Simulation summary

| Formula | Space group | Case | Method | Result |
|---|---|---|---|---|
| monoclinic Li₂B₆O₉F₂ | Cc, No. 9 | manganese atom occupying a lithium lattice site | HSE | (2+/+) level relative to the valence band maximum 0.09 eV; (2+/+) level's depth below the conduction band minimum 8.03 eV; (+/−) level relative to the valence band maximum 5.73 eV; (+/−) level's depth below the conduction band minimum 2.39 eV; (−/3−) level relative to the valence band maximum 7.63 eV; (−/3−) level's depth below the conduction band minimum 0.49 eV |
| KTP-type KGeO(PO₄) | - | vanadium atom occupying a germanium lattice site, site 4a at 0.13 0.5 0.56 | DD-RSH-CAM | (+/0) level relative to the valence band maximum 2.09 eV; (+/0) level's depth below the conduction band minimum 6.16 eV; (0/−) level relative to the valence band maximum 4.16 eV; (0/−) level's depth below the conduction band minimum 4.10 eV |